Computed values

Formula & Symmetry & Theory & Result \\
\hline
TlV2Br6 & #12 & r2SCAN+U+rVV10 & magnitude of ms(V) with SOC 2.27 μ_B; total spin magnetization with SOC 5.00 μB per formula unit \\
Ti6InBi & Pm-3 & r2SCAN meta-GGA & magnitude of ms(Ti) with SOC 0.79 μ_B; total spin magnetization with SOC 6.76 μB per formula unit \\
FeGaCm3S7 & P63 & r2SCAN meta-GGA & magnitude of ms(Fe) with SOC 3.33 μ_B; Cm spin moment magnitude (with SOC) 6.54 μ_B \\
AgPdNpO6 & C2/c & r2SCAN meta-GGA & magnitude of ms(Ag) with SOC 0.04 μ_B; magnitude of ms(Np) with SOC 0.92 μ_B; total spin magnetization with SOC 1.06 μB per formula unit \\
Ba2MnTe2F2 & #115 & r2SCAN+rVV10 & magnitude of ms(Mn) with SOC 4.30 μ_B \\
LaCoAuGe2 & #119 & r2SCAN meta-GGA & magnitude of ms(Co) with SOC 1.74 μ_B; total spin magnetization with SOC 1.71 μB per formula unit \\
Ag2NpBr5 & #1 & r2SCAN+rVV10 & magnitude of ms(Np) with SOC 3.61 μ_B; total spin magnetization with SOC 3.88 μB per formula unit \\
Sr2MnTeO6 & I4/m & r2SCAN+U & magnitude of ms(Mn) with SOC 4.18 μ_B \\
V12CrSn3 & Pmmm & r2SCAN meta-GGA & magnitude of ms(Cr) with SOC 1.81 μ_B \\
NaPtIrO6 & #163 & r2SCAN meta-GGA & magnitude of ms(Ir) with SOC 0.59 μ_B \\
Hf2ZrMn9 & R-3m & r2SCAN meta-GGA & magnitude of ms(Hf) with SOC 0.19 μ_B \\
NH4ReCl6 & #15 & r2SCAN+rVV10 & magnitude of ms(Re) with SOC 1.20 μ_B; total spin magnetization with SOC 1.94 μB per formula unit \\